PBEsol predicts that InZr3N (Pmmm) has a conventional cell volume (5 atoms) of 90.95 Å³.

PET-MAD-S 1.6 (machine-learned potential) gives Ga3Cs2 (I4/mmm) a conventional cell volume of 632.0 Å³ and a number of formula units Z of 4.

PBEsol gives HfSH2 (R3m) a conventional cell volume (hexagonal axes, Z = 3) of 128.7 Å³.

r2SCAN predicts that SiGe (P21/m) has a conventional cell volume of 170.9 Å³ and a number of formula units Z of 4.

PBEsol gives AgSbSeS (R3m) a conventional cell volume (hexagonal axes, 12 atoms) of 258.2 Å³ and a volume per atom of 21.51 Å³.

rev-vdW-DF2 predicts that HNiS2 (Pmn2_1) has a conventional cell volume (8 atoms) of 115.2 Å³ and a volume per atom of 14.40 Å³.

r2SCAN+U gives CrGaO3 (R3c) a conventional cell volume (hexagonal axes) of 291.9 Å³, a number of atoms in the cell of 30 and a volume per atom of 9.730 Å³.

PET-MAD-S 1.6 (machine-learned potential) gives GaV4Ge (P4/mmm) a conventional cell volume (Z = 1) of 81.93 Å³ and a volume per atom of 13.65 Å³.

r2SCAN gives monoclinic gadolinia (C2/m) a conventional cell volume (30 atoms) of 434.1 Å³ and a volume per atom of 14.47 Å³.

PBEsol gives PtKO6I (P312) a conventional cell volume of 140.2 Å³ and a number of formula units Z of 1.

PET-OMat-S (machine-learned potential) gives wurtzite magnesium telluride (P6_3mc) a conventional cell volume of 138.1 Å³ and a number of atoms in the cell of 4.

r2SCAN+rVV10 gives Ba4OI6 (P6_3mc) a conventional cell volume (Z = 2) of 863.9 Å³.

r2SCAN+SOC gives AuMoZr2 (P4/mmm) a conventional cell volume of 76.54 Å³, a number of atoms in the cell of 4 and a volume per atom of 19.14 Å³.

r2SCAN gives Zn2Pt2ScBa3O3 (P4/mmm) a conventional cell volume of 441.3 Å³ and a number of formula units Z of 2.

PET-OMAD-S (machine-learned potential) predicts that ordered KAl0.5Ga0.5Se2 (I-4) has a conventional cell volume of 451.2 Å³, a number of atoms in the cell of 16 and a volume per atom of 28.20 Å³.

r2SCAN predicts that Pb(BH4)2 (P-3m1) has a conventional cell volume of 120.0 Å³ and a number of atoms in the cell of 11.